{"formula": "Y₄GaTeS₂", "sg": "P2/m", "xc": "r²SCAN", "energy above hull [meV/atom]": 74, "cohesive energy [eV/atom]": 5.12, "states at Fermi level [per eV per atom]": 0.41, "unenhanced Sommerfeld coefficient [mJ/(mol K²)]": 7.68, "density [g/cm³]": 5.25, "formation energy with spin-orbit coupling [eV/atom]": -1.682}
{"formula": "Ti3Fe2Pd2As4", "sg": "Pm", "xc": "r²SCAN", "energy above hull [meV/atom]": 26, "cohesive energy [eV/atom]": 4.57, "states at Fermi level [per eV per atom]": 0.23, "unenhanced Sommerfeld coefficient [mJ/(mol K²)]": 5.9, "density [g/cm³]": 7.24}
{"formula": "Mg₅Ge₂Bi₂", "sg": "Cmce", "xc": "r²SCAN", "energy above hull [meV/atom]": 104, "cohesive energy [eV/atom]": 2.51, "states at Fermi level [per eV per atom]": 0.24, "unenhanced Sommerfeld coefficient [mJ/(mol K²)]": 5.13, "density [g/cm³]": 5.54, "formation energy with spin-orbit coupling [eV/atom]": -0.188}
{"formula": "TaCrPt14", "sg": "P4/mmm", "xc": "r²SCAN", "energy above hull [meV/atom]": 31, "cohesive energy [eV/atom]": 6.00, "states at Fermi level [per eV per atom]": 0.97, "unenhanced Sommerfeld coefficient [mJ/(mol K²)]": 36.5, "density [g/cm³]": 20.16, "formation energy with spin-orbit coupling [eV/atom]": -0.297}